Simulation summary

La5SnSe4 (space group I4/m) by r²SCAN+rVV10 → absorption of a small sphere in water (400 to 700 nm) 20 μm²/μm³, absorption of a small sphere in water (700 to 1350 nm) 17 μm²/μm³
Pd₁₄AgAl (space group Amm2) by DFT (r2SCAN) → mean Bader charge (Pd) -0.12 e, mean Bader charge (Ag) -0.01 e, mean Bader charge (Al) 1.73 e